Simulation summary

[DFT (r2SCAN)] PtRhLaP2 (#129) (remark: metallic, and in good metals electrons carry most of the heat): bulk over shear modulus = 2.31, longitudinal sound speed = 5.08 km/s, transverse sound speed = 2.66 km/s, mean sound speed = 2.98 km/s, Debye temperature = 341 K, minimum lattice thermal conductivity = 0.86 W/(m K)
[DFT (r2SCAN)] Ir2PtZn4 (Cmmm) (remark: metallic, and in good metals electrons carry most of the heat): electronic thermal conductivity by Wiedemann Franz at 300 K = 58 W/(m K), bulk over shear modulus = 2.63, longitudinal sound speed = 4.51 km/s, transverse sound speed = 2.26 km/s, mean sound speed = 2.54 km/s, Debye temperature = 306 K, minimum lattice thermal conductivity = 0.83 W/(m K)
[r2SCAN+U] CoLi3Na3Cl8 (#166): distance to the next valence band of its spin = 0.08 eV
[the RPA on formation and cohesion (on r2SCAN's orbitals)] NiScF7 (Imma): formation energy by the RPA = -2.54 eV per atom, cohesive energy by the RPA = 4.01 eV per atom
[DFT (r2SCAN)] Ga2PdRh4Sc (#123): magnetisation = 0.12 T, spin polarisation at Fermi level = -67 %
[r2SCAN+rVV10] AlGaSe3 (#9): energy above hull = 5 meV/atom, cohesive energy = 3.82 eV/atom, density = 4.50 g/cm³
[r2SCAN+rVV10] Ca3NBr3 (P21/m): energy above hull = 22 meV/atom, cohesive energy = 4.19 eV/atom, density = 3.65 g/cm³
[DFT-PBEsol] NiAlGe (F-43m), at 8 GPa: lowest optical phonon at the zone centre (negative if imaginary) = 237.4 cm⁻¹
[r2SCAN+U] FeSc2SnO6 (P1): nearest neighbours (Fe–O) = 2.03 Å, nearest neighbours (Sn–O) = 2.03 Å, nearest neighbours (Sc–O) = 2.04 Å
[DFT (r2SCAN)] SnInMn4C2 (#187): net moment = 0.0 μB per atom
[DFT (r2SCAN)] Au2Zr(110) (#139), top layer Au2Zr, then Au2Zr: surface energy = 1.2 J/m²
[DFT (r2SCAN)] Ag8InAl2 (P-1): electrons per atom (filled shells, Al 3p) = 2.7, band centre from the Fermi level (filled shells, Al 3p) = -3.33 eV
[hybrid DFT (HSE06)] Rb2HgAuI6 (C2/m): sizes of the largest moments within atomic spheres (Au) = 0.25 μB
[r2SCAN+U] CrBe2TlF8 (#148): calculated least direct gap = 3.98 eV, calculated band gap with spin-orbit coupling = 3.94 eV
[r2SCAN+rVV10] Bi2Pb5Po2S6 (#164): calculated least direct gap = 0.52 eV, calculated band gap with spin-orbit coupling = 0.00 eV
[HSE06 with spin–orbit coupling] SrGeOSe2 (#19), free carriers (electrons): Seebeck coefficient at 300 K (doping 1e+18 per cm³) = -346 μV/K, Seebeck coefficient at 300 K (doping 1e+19 per cm³) = -163 μV/K, Seebeck coefficient at 300 K (doping 1e+20 per cm³) = -48 μV/K
[r2SCAN+rVV10 with HSE06 band edges] InScTe3 (#36), In_{i} (remark: further charges may be stable): unpaired electrons (charge +2) = 1, unpaired electrons (charge +1) = 0.00
[r2SCAN+U] PuGaK2Br6 (#14): energy above hull = 58 meV/atom, density = 4.08 g/cm³
[r2SCAN+U] MoBi3O7 (#5): energy above hull = 31 meV/atom, density = 8.49 g/cm³, formation energy with spin-orbit coupling = -1.454 eV/atom
[DFT (r2SCAN)] Zn4MgBa2Ge3 (#115): bulk modulus = 54 GPa
[DFT (r2SCAN)] Ir8Co (#139): calculated band gap = 0.0 eV
[rVV10] SnGe5P6 (#8): lowest optical phonon at the zone centre (negative if imaginary) = 62.23 cm⁻¹
[r2SCAN+U] CrScO4 (#20): energy above hull = 85 meV/atom, density = 3.51 g/cm³
[DFT (r2SCAN)] lead sesquioxide(01-18) (#148), top layer Pb, then a half-occupied layer of O, a half-occupied layer of O, Pb, a half-occupied layer of O, Pb, a half-occupied layer of O, Pb, 2 O and Pb: surface energy = 0.3 J/m²